Calculated properties

When rhombohedral CuNiSi4 (No. 166) is calculated with r2SCAN, the unit cell volume (hexagonal axes, 18 atoms) is 249.3 Å³.
When TiAl3-type TaPd3 is calculated with revPBE+D3, the unit cell volume (Z = 2) is 118.3 Å³.
We ran r2SCAN+rVV10 on tetragonal Hg4SiO4 (No. 88) and found that its unit cell volume is 611.6 Å³ and its number of atoms in the cell is 36.
When orthorhombic Cs4Au3Ag (No. 25) is calculated with HISS, the unit cell volume (8 atoms) is 343.6 Å³ and the volume per atom is 42.95 Å³.
We ran EAM (force field) on ZrNi7 (P-6m2) and found that its unit cell volume is 94.66 Å³ and its number of formula units Z is 1.
We ran PBEsol+D3 on tetragonal CsRb2TeF (No. 123) and found that its unit cell volume (Z = 1) is 170.3 Å³.
When monoclinic BaMoS3 (No. 14) is calculated with r2SCAN, the unit cell volume is 461.8 Å³ and the number of atoms in the cell is 20.
We ran r2SCAN on rhombohedral TaNb8Ge (No. 166) and found that its unit cell volume (hexagonal axes) is 531.3 Å³ and its number of formula units Z is 3.
We ran r2SCAN on trigonal barium silicide (No. 164) and found that its unit cell volume is 76.54 Å³, its number of formula units Z is 1 and its volume per atom is 25.51 Å³.
We ran r2SCAN+rVV10 on monoclinic CdBiP (No. 5) and found that its unit cell volume (Z = 4) is 327.0 Å³.
When wurtzite HgS (P63mc) is calculated with PET-OMat-S (machine-learned potential), the unit cell volume (Z = 2) is 108.1 Å³.
When ZnGa (R-3m) is calculated with r2SCAN+rVV10, the unit cell volume (hexagonal axes) is 95.10 Å³ and the number of formula units Z is 3.
We ran r2SCAN on InTi2AlSb4 (R3m) and found that its unit cell volume (hexagonal axes, 24 atoms) is 689.9 Å³.
When hexagonal GaSH (No. 187) is calculated with PBEsol, the unit cell volume is 35.39 Å³ and the number of formula units Z is 1.
We ran LDA on orthorhombic PtNiGeSi (No. 26) and found that its unit cell volume (8 atoms) is 110.6 Å³.
We ran SevenNet-l3i5 (machine-learned potential) on manganese aluminium boride MAB phase and found that its unit cell volume (Z = 2) is 90.95 Å³.
We ran r2SCAN on rhombohedral Ga3Al3B2P8 (No. 160) and found that its unit cell volume (hexagonal axes) is 875.6 Å³ and its number of formula units Z is 3.
When monoclinic AlSbP2I2 (No. 10) is calculated with PBE, the unit cell volume is 168.6 Å³ and the number of formula units Z is 1.
We ran r2SCAN+U on orthorhombic Pb2MnF6 (No. 44) and found that its unit cell volume (Z = 2) is 272.0 Å³.
We ran PBEsol on orthorhombic Mg2Hf2Zn3Cd (No. 69) and found that its unit cell volume (32 atoms) is 572.8 Å³.
When tetragonal BaSr4MoN4 (No. 125) is calculated with r2SCAN, the unit cell volume is 514.4 Å³ and the number of formula units Z is 2.
We ran r2SCAN+rVV10 on orthorhombic BaHgGeSe4 (No. 40) and found that its unit cell volume is 836.9 Å³ and its number of formula units Z is 4.
When cubic Sr3SnS (No. 221) is calculated with LDA, the unit cell volume (Z = 1) is 167.7 Å³.
When hexagonal TaAu5 (No. 189) is calculated with EAM (force field), the unit cell volume (6 atoms) is 105.0 Å³ and the volume per atom is 17.50 Å³.